First-principles data

compound, symmetry, method, remark, result
InSe3, "P1, No. 1", r2SCAN+rVV10 and r2SCAN, signs depend on the cell's orientation, piezoelectric constant e21 -0.16 C/m²; piezoelectric constant e22 0.07 C/m²; piezoelectric constant e23 0.55 C/m²; piezoelectric constant e24 -0.08 C/m²; piezoelectric constant e25 0.09 C/m²; piezoelectric constant e26 -0.02 C/m²
Ba2Ti11O24, "P1, No. 1", r²SCAN, signs depend on the cell's orientation, piezoelectric constant e11 0.18 C/m²; piezoelectric constant e12 0.05 C/m²; piezoelectric constant e13 -0.35 C/m²; piezoelectric constant e14 -0.38 C/m²; piezoelectric constant e15 -0.35 C/m²; piezoelectric constant e16 0.10 C/m²
Na5Nd4Si4O16F, "I-4, No. 82", r²SCAN, signs depend on the cell's orientation, piezoelectric constant e14 -0.04 C/m²; piezoelectric constant e15 -0.03 C/m²; piezoelectric constant e31 -0.03 C/m²; piezoelectric constant e36 -0.26 C/m²
CaIr2P2, "P3221, No. 154", r²SCAN, signs depend on the cell's orientation, piezoelectric constant e11 1.13 C/m²; piezoelectric constant e14 -0.65 C/m²
Ba2As6O11, P1, r²SCAN, signs depend on the cell's orientation, piezoelectric constant e11 -0.06 C/m²; piezoelectric constant e12 -0.02 C/m²; piezoelectric constant e13 -0.21 C/m²; piezoelectric constant e14 -0.12 C/m²; piezoelectric constant e15 -0.07 C/m²; piezoelectric constant e16 0.12 C/m²
Sr4SnSe5, "I4, No. 79", r2SCAN+rVV10 and r2SCAN, signs depend on the cell's orientation, piezoelectric constant e14 0.07 C/m²; piezoelectric constant e15 -0.11 C/m²; piezoelectric constant e31 -0.14 C/m²; piezoelectric constant e33 -0.29 C/m²
Mg4MnSe5, "I-4, No. 82", r2SCAN+rVV10 and HSE06, signs depend on the cell's orientation, piezoelectric constant e14 0.18 C/m²; piezoelectric constant e15 0.13 C/m²; piezoelectric constant e31 0.13 C/m²; piezoelectric constant e36 0.18 C/m²
NaZnSiO3(OH), P212121, r²SCAN, signs depend on the cell's orientation, piezoelectric constant e14 0.06 C/m²; piezoelectric constant e25 0.23 C/m²; piezoelectric constant e36 0.05 C/m²
Li2TeO4, P4122, r²SCAN, signs depend on the cell's orientation, piezoelectric constant e14 0.09 C/m²
TiV3O8, Cc, r2SCAN+U and HSE06, signs depend on the cell's orientation, piezoelectric constant e31 -0.21 C/m²; piezoelectric constant e32 -0.10 C/m²; piezoelectric constant e33 -0.31 C/m²; piezoelectric constant e35 -0.01 C/m²